Task: estimate the HSE06 result for C₅H₅ClN₄ in Cmce, #64.
Answer: theoretical VBM–CBM gap 3.9 eV

Q: What does HSE06 give for carbon substituting for phosphorus (C_P) in ordered Mg₀.₅Hg₀.₅SnP₂ in I4̄, #82?
A: The trap level E_t − E_v (0/-1) is 0.03 eV and the trap depth E_c − E_t (0/-1) is 1.32 eV.

Task: estimate the r2SCAN result for MgZr₂O₅ in Cmcm, #63.
Answer: average Bader charge of Mg 1.77 e, average Bader charge of Zr 2.66 e and average Bader charge of O -1.42 e

Task: estimate the r2SCAN result for TaW in P4/nmm.
Answer: mean atomic volume 17 Å³/atom

Task: estimate the r2SCAN result for ordered Sr₀.₅Ca₁.₅SnO₄ in Pm, #6.
Answer: average nearest-neighbor distance around Ca (CN = 7) 2.453 Å and average nearest-neighbor distance around Sr (CN = 7) 2.543 Å

Task: estimate the r2SCAN result for NbOF3 in P212121.
Answer: 44 component of the elastic stiffness tensor in Voigt notation 36.9 GPa, 55 component of the elastic stiffness tensor in Voigt notation 35.6 GPa and 66 component of the elastic stiffness tensor in Voigt notation 26.9 GPa

Q: What does r2SCAN give for La₂Rh₈As in Amm2, #38?
A: The size of the As NMR quadrupolar coupling C_Q is 32.1 MHz and the highest As NQR frequency is 16.1 MHz.

Task: estimate the r²SCAN+rVV10 with HSE06 band edges result for the selenium self-interstitial (Seᵢ) in AgBi₂Se₃Cl in P2₁/m, #11 (optimal growth conditions for forming the defect) (remark: further charges may be stable).
Answer: defect formation energy with E_F halfway between the VBM and CBM 1.62 eV

Task: estimate the r2SCAN result for CuAg₁₂Au₃ in P4/mmm, #123.
Answer: average imaginary part of the interband relative permittivity (800–2500 nm) 13

Task: estimate the MACE-MPA-0 (machine-learned potential) result for SrAg3 in P63/mmc.
Answer: arithmetic mean of the Voigt and Reuss shear moduli 12.50 GPa, Hill-averaged Young's modulus 32.90 GPa, total-energy difference E − E_R3̄m -12.07 meV/atom, Poisson's ratio ν_H in the Hill approximation 0.317, aggregate compressional wave velocity V_P 2.632 km s⁻¹ and aggregate shear-wave velocity V_S 1.364 km s⁻¹

Q: What does PBEsol give for LiAgHgSiS4 in Pc?
A: The mean bond length between the S site and its 4 nearest neighbours is 2.407 Å.

Q: What does r²SCAN+rVV10 give for an YSF(0001)/Bi₂Se₃(0001) junction?
A: The ideal work of separation is 0.35 J/m², the minimum interfacial distance is 3.09 Å and the interfacial dipole is 0.63 eV.

Q: What does r²SCAN+rVV10 give for a neutral Sn vacancy in Sn4As3 in R-3m (site 6c at 0 0 0.29, Sn-rich)?
A: The formation energy without structural relaxation is 0.94 eV.

Task: estimate the PBEsol+SOC result for Fe₂CoMn₂Ni in P4mm, #99.
Answer: density of states N(E) averaged over approximately E_F ± 0.2 eV 1.693 states/eV per atom, largest single-site spin moment (m_max) 3.107 Bohr magnetons and maximum on-site orbital magnetic moment (absolute value) 0.123 Bohr magnetons

Task: estimate the r²SCAN+rVV10 result for CaLa₄Bi₅ in Immm, #71.
Answer: imaginary part of the dielectric constant due to interband transitions at 0.5 eV 20, imaginary part of the dielectric constant due to interband transitions at 0.75 eV 14, imaginary part of the dielectric constant due to interband transitions at 1 eV 12, imaginary part of the dielectric constant due to interband transitions at 1.25 eV 11, imaginary part of the dielectric constant due to interband transitions at 1.5 eV 9.4 and imaginary part of the dielectric constant due to interband transitions at 2 eV 7.9

Q: What does r2SCAN give for YCoRu in Imma, #74?
A: The average Bader volume per Y atom is 14.5 Å3, the average Bader volume per Co atom is 15.4 Å3 and the average Bader volume per Ru atom is 20.4 Å3.